Calculated properties

r2SCAN meta-GGA predicts that Ta [Im-3m, No. 229] has a unit cell volume of 36.29 Å³, a number of atoms in the cell of 2 and a volume per atom of 18.14 Å³. PET-OMAD-S (machine-learned potential) gives C2N2TaTi3 [I4/mmm, No. 139] a volume of the unit cell (16 atoms) of 158.4 Å³ and a volume per atom of 9.898 Å³. r2SCAN meta-GGA gives AlH6LiMg [R3, No. 146] a conventional cell volume (hexagonal axes) of 250.0 Å³, a number of atoms in the cell of 27 and a volume per atom of 9.260 Å³. PET-OMat-S (machine-learned potential) predicts that alpha-MnSe [Fm-3m, No. 225] (remark: not the ground state) has a volume of the conventional unit cell of 159.5 Å³, a number of formula units Z of 4 and a volume per atom of 19.93 Å³. HSE06 hybrid DFT predicts that Fe2MnNi [Fm-3m, No. 225] has a unit cell volume (16 atoms) of 210.3 Å³ and a volume per atom of 13.14 Å³. r²SCAN+D3(BJ)-ATM+SOC gives CHfSbTa [P-6m2, No. 187] a conventional cell volume (8 atoms) of 130.7 Å³ and a volume per atom of 16.34 Å³. r²SCAN+rVV10 gives PaSc3Se8Tl3 [R-3m, No. 166] a volume of the conventional unit cell (hexagonal axes) of 1256 Å³ and a number of formula units Z of 3. r2SCAN meta-GGA predicts that Co2PdY4 [C2/m, No. 12] has a cell volume V of 303.0 Å³ and a number of atoms in the cell of 14. DFT (PBEsol) predicts that Si3VW4 [I4/mcm, No. 140] has a conventional cell volume (32 atoms) of 441.5 Å³ and a volume per atom of 13.80 Å³. DFT-LDA gives Sc2O2S [Immm] a cell volume of 149.5 Å³, a number of atoms in the cell of 10 and a volume per atom of 14.95 Å³. DFT (PBEsol) predicts that BaBi2CaHg [Cmc2_1, No. 36] has a cell volume of 666.8 Å³ and a number of formula units Z of 4. r2SCAN meta-GGA predicts that La6Mg4Pd13 [Im-3m, No. 229] has a unit cell volume (Z = 2) of 954.0 Å³ and a volume per atom of 20.74 Å³. rev-vdW-DF2 gives InNO4 [P2_1/c, No. 14] a unit-cell volume of 312.2 Å³ and a number of formula units Z of 4. PBE+D3(BJ) predicts that AgSn [P4/mmm, No. 123] has a unit cell volume (Z = 1) of 42.51 Å³. r2SCAN meta-GGA gives AgAl4 [R-3m, No. 166] a conventional cell volume (hexagonal axes) of 242.6 Å³, a number of atoms in the cell of 15 and a volume per atom of 16.17 Å³. r2SCAN meta-GGA predicts that Ac3Cu [Pnma] has a volume of the unit cell (Z = 4) of 599.4 Å³.